TaMoO4 in I41md; HSE06; size of the largest magnetic moment inside any molybdenum atomic sphere: 0.55 μ_B
Ag2ZnSnS4 (silver zinc tin sulfide) in I-42m, (110)-plane biaxial strain: +1%, cell clamped out of plane; r2SCAN; lowest Γ-point phonon frequency excluding acoustic modes (imaginary reported as negative): 45.24 cm-1